First-principles data

Formula	Space group	Case	Method	Remark	Thermoelectric power at 300 K and a carrier density of 1e+18 cm⁻³ [uV/K]	Thermoelectric power at 300 K and a carrier density of 1e+19 cm⁻³ [uV/K]	Thermoelectric power at 300 K and a carrier density of 1e+20 cm⁻³ [uV/K]	Thermoelectric power at 300 K and a carrier density of 1e+21 cm⁻³ [uV/K]
Ba<sub>3</sub>SrMg<sub>4</sub>F<sub>16</sub> (barium strontium magnesium fluoride)	Cm	hole-type charge carriers	HSE06 + spin-orbit coupling	The holes are so heavy that they may hop rather than move in bands, which the calculation assumes	716	517	318	114
K<sub>2</sub>CuVS<sub>4</sub> (potassium copper vanadium sulfide)	Fddd	conduction electrons	r²SCAN + spin-orbit coupling	The undoped crystal's own electrons and holes change the coefficient by 10 μV/K or more up to 10¹⁸ per cm³ at 900 K, and the second set's often at heavier doping and lower temperature too. Those values hang on the gap, and on giving electrons and holes the same relaxation time. r2SCAN usually makes a gap too narrow. HSE06 gives these bands a gap of 2.29 eV	-672	-474	-278	-99